First-principles data

Task: estimate the optB86b-vdW result for Co3 S2 Sn2 (R-3m, no. 166).
Answer: volume of the unit cell (hexagonal axes) 323.4 Å³ and number of atoms in the cell 21

Q: What does r2SCAN give for Mn1 P1 Rh1 (P4/nmm, no. 129)?
A: The volume of the unit cell is 83.94 Å³ and the number of formula units Z is 2.

Q: What does r2SCAN give for C8 K1 O8 Y1 (P4/mcc, no. 124)?
A: The conventional cell volume is 444.6 Å³ and the number of atoms in the cell is 36.

Q: What does vdW-DF-cx give for Ge3 Ti5 (P6_3/mcm, no. 193)?
A: The unit-cell volume (16 atoms) is 251.5 Å³ and the volume per atom is 15.72 Å³.